Computed values

r²SCAN shifted to the HSE06 gap predicts that Ba3Sc2F12 (P4/mbm) has a threshold energy for direct absorption of 1 per micrometer of 8.76 eV, a calculated E_onset − E_g of 0.15 eV, a threshold energy for direct absorption of 10 per micrometer of 9.42 eV, a direct optical absorption coefficient α at λ = 589 nm of 0.00 per μm and a η_max of an ideal 0.5 μm thick solar cell (direct transitions only) of 0.0 %.
r²SCAN gives tetragonal Ga₂GeS (#122) (at a temperature of 600 K) an intragrain lattice thermal conductivity along a for a grain size of 100 nm of 2.8 W/(m K), a lattice thermal conductivity along the b axis within a single 100 nm grain of 2.8 W/(m K) and a κ_L along c in a single 100 nm grain of 2.7 W/(m K).
HSE predicts that orthorhombic K₂SbO₂(PO₄) (#62) has a calculated minimum direct energy gap of 4.62 eV, a calculated band gap with SOC of 4.62 eV and a calculated smallest direct gap including spin–orbit coupling (SOC) of 4.62 eV.
r²SCAN predicts that monoclinic Mg₃In₃Ga₂ (#12) has a mean atomic volume of 22 A^3/atom.
HSE06 + SOC gives the interface of AlAsSb (Sb content 18.75%) with Cd₀.₁₈₇₅Mg₀.₈₁₂₅S₀.₉₃₇₅Te₀.₀₆₂₅, (110) orientation, at the in-plane lattice constant of Ge (remark: this method failed a lab check: barrier for electrons) a CBM of Cd₀.₁₈₇₅Mg₀.₈₁₂₅S₀.₉₃₇₅Te₀.₀₆₂₅ relative to AlAs₀.₈₁₂₅Sb₀.₁₈₇₅ of 0.014 eV.
r²SCAN predicts that rhombohedral PtCu₆ (#148) (in the NiCu₆ lattice) has an electronic density of states near the Fermi level (within about 0.2 eV) of 0.280 states/eV per atom, a Hill shear modulus of 69.52 GPa, a VRH Young's modulus of 190.9 GPa, an elastic stiffness coefficient c11 of 375.9 GPa, an elastic stiffness coefficient c12 of 201.7 GPa and an elastic stiffness coefficient c13 of 174.6 GPa.
r²SCAN+rVV10 gives monoclinic BaAgAuGeS₄ (#5) (at a temperature of 300 K) a κ_lat (a axis) of 0.98 W/(m K), a lattice contribution to the b-axis thermal conductivity of 0.91 W/(m K) and a c-axis lattice thermal conductivity of 1.3 W/(m K).
r²SCAN gives rhombohedral MgIr₃Si₇ (#167) a largest phonon frequency in the Brillouin zone of 460 cm-1, an average phonon frequency of 252 cm-1, a first-moment Debye temperature of 483 K, a maximum phonon gap of 52 cm-1, a zero-point vibrational energy of 46.9 meV atom⁻¹ and a constant-volume specific heat capacity at 298 K of 0.300 kJ/(kg K).
r²SCAN gives tetragonal FeRh₄In₃ (#123) a 3d-projected electron count per Fe site in the occupied bands of 6.3, a barycentre of the filled part of the Fe 3d band referenced to the Fermi energy of -4.09 eV, a 4d-projected electron count per Rh site in the occupied bands of 8.5, a barycentre of the filled part of the Rh 4d band referenced to the Fermi energy of -2.62 eV, a 5s-projected electron count per In site in the occupied bands of 1.0 and a barycentre of the filled part of the In 5s band referenced to the Fermi energy of -6.98 eV.
r²SCAN+rVV10 with HSE06 band edges predicts that Cmc21 SrBi2Ta2O9(100) on I-4 ZnGa2Se4(100) has a VBM of SrBi₂Ta₂O₉ relative to ZnGa₂Se₄ of -2.37 eV and a CBM of SrBi₂Ta₂O₉ relative to ZnGa₂Se₄ of -1.06 eV.
r²SCAN predicts that monoclinic BeSnPSb (#9) has a Hill shear modulus of 43.55 GPa, a VRH Young's modulus of 106.4 GPa, a Hill-averaged Poisson ratio of 0.222, a polycrystalline longitudinal elastic wave velocity v_l of 4.974 km s⁻¹ and a polycrystalline shear wave velocity of 2.975 km s⁻¹.
r²SCAN predicts that Cs2K2ZnP2 (R-3m) has a mean atomic volume of 39 A^3/atom.
r²SCAN gives HfZr9Al2 (P4/mmm) a bulk modulus B_0 of 97 GPa.
GGA-PBEsol predicts that tetragonal Sc₄RhIn (#123) has a calculated E_gap of 0.0 eV.
r²SCAN predicts that hexagonal Sc₆IrSn₂ (#189) has a scandium 3d density of states at the Fermi energy per eV per scandium atom of 0.78, an iridium 5d density of states at the Fermi energy per eV per iridium atom of 0.23, a tin 5s density of states at the Fermi energy per eV per tin atom of 0.009 and a tin 5p density of states at the Fermi energy per eV per tin atom of 0.28.
SevenNet-l3i5 (machine-learned potential) gives rhombohedral Ni₃C (#167) a formation energy from the elements of 0.0 eV atom⁻¹. As measured, Ni3C (hexagonal, R-3c) has a formation enthalpy of 36 kJ/mol, or 0.0933 eV/atom (298 K).